Simulation summary

crystal; symmetry; theory; result
CrIn3O6; R-3; r2SCAN+U; "vibrational entropy (50 K) 10 J/(mol K); vibrational entropy (100 K) 42 J/(mol K); vibrational entropy (200 K) 119 J/(mol K); vibrational entropy (298 K) 188 J/(mol K); vibrational entropy (600 K) 339 J/(mol K); vibrational entropy (1000 K) 461 J/(mol K)"
RhTi3; Cmcm; PBEsol+DMFT; electronic heat capacity coefficient γ 10.908 mJ/(mol K²)